DFT results

| Formula | Space group | Theory | Result |
|---|---|---|---|
| HfZr2Cu | P4/mmm | HISS | unit-cell volume 81.57 Å³; number of atoms in the cell 4 |
| RbZn2InO4 | R-3m | HSE06 hybrid DFT | cell volume V (hexagonal axes, Z = 3) 329.3 Å³ |
| Hf2WAl3 | R-3m | HSE06 hybrid DFT | cell volume (hexagonal axes) 314.6 Å³; number of formula units Z 3; volume per atom 17.48 Å³ |
| Sc$_6$CoBi$_2$ intermetallic | P$\bar{6}$2m | r2SCAN meta-GGA | volume of the unit cell 205.4 Å³; number of formula units Z 1 |
| strontium calcium silicide (SrCaSi) | P4/nmm | r2SCAN meta-GGA | unit cell volume (6 atoms) 188.4 Å³ |
| Pd | Fm-3m | DFT (PBEsol) | unit cell volume 58.10 Å³; number of atoms in the cell 4 |
| Ag$_2$B$_2$Te$_3$Se | C2 | DFT (PBEsol) | unit cell volume (16 atoms) 352.1 Å³ |
| CoTi intermetallic | Pm$\bar{3}$m | r2SCAN meta-GGA | unit-cell volume (Z = 1) 26.68 Å³ |
| A15 Nb3Ge | Pm-3n | r2SCAN meta-GGA | unit cell volume (8 atoms) 136.1 Å³ |
| magnesium mercury chloride (MgHgCl$_4$) | P$\bar{4}$m2 | PBE+D3(BJ) | unit cell volume 159.4 Å³; number of formula units Z 1 |
| TaAu5 | C2/m | r2SCAN+SOC | cell volume (Z = 2) 209.5 Å³ |
| Rb2K2AgAuAs2 | Pm | PET-MAD-S 1.6 (machine-learned potential) | cell volume 500.1 Å³; number of formula units Z 2 |